{"formula": "rhombohedral ZrTi2Fe9", "sg": "R-3m, no. 166", "xc": "r2SCAN", "ΔEf [eV atom⁻¹]": -0.14}
{"formula": "SrHoSi4N7", "sg": "P63mc", "xc": "HSE06", "remark": "4f levels left out", "computed bandgap energy [eV]": 4.20}